First-principles data

r2SCAN run on RhPdAs, (100)-oriented film, around 8 Å in thickness, indices relative to the ordered structure's axes, outermost Rh exchanged for Co finished: average DOS within approximately ±0.2 eV of the Fermi level = 0.544 states/eV per atom, near-E_F spin polarization = -24.49 %, max. atomic spin moment m_s = 1.348 μ_B
r2SCAN + SOC run on Sc12Fe6Bi [No. 204] finished: Fe orbital moment for magnetization along the a axis = 0.037 μ_B
r2SCAN with HSE06 band edges run on YCuW2O8 [No. 2], fluorine incorporated on the oxygen sublattice, Wyckoff position 2i (0.49, 0.27, 0.07), at the chemical potential limit that most favours the defect finished: formation energy in the +1 charge state with the Fermi level at the valence band maximum = 0.34 eV, formation energy in the 0 charge state with the Fermi level at the valence band maximum = 1.75 eV, formation energy in the -1 charge state with the Fermi level at the valence band maximum = 4.79 eV
HSE06 run on AcAmZr2O7 [No. 74] finished: calculated min. direct gap = 3.29 eV
r2SCAN+rVV10 run on C6H4N2S2 [No. 14] finished: electron effective mass for density of states calculations = 5.8 m0, effective DOS N_c (T = 300 K) = 3.5e+20 cm^-3, energy separation between the two lowest conduction bands = 0.00 eV, effective mass of holes = 3.0 m0, hole density-of-states effective mass = 9.6 m0, effective density of states in the valence band at 300 K = 7.4e+20 cm^-3
r2SCAN+rVV10 shifted to the HSE06 gap run on ordered SrI1.5Cl0.5 [No. 12] finished: static refractive index n(0) = 1.87, electronic dielectric constant = 3.48, RI at 589 nm = 1.91, static electronic birefringence = 0.017, birefringence Δn at 589 nm = 0.020, Abbe number V_d = 27
HSE06 run on Cu2ZnSnSe4 [I-42m] (remark: doubtful) finished: calculated largest E_g near the Fermi energy = 0.646 eV [experiment: Cu2ZnSnSe4 (tetragonal, I-4): band gap = 1.0 eV]
r2SCAN with HSE06 band edges run on L-Mg2NF, aluminum incorporated on the magnesium sublattice, at the allowed chemical potentials that minimize its formation energy finished: ΔH_f (E_F = E_VBM + E_g/2) = 0.52 eV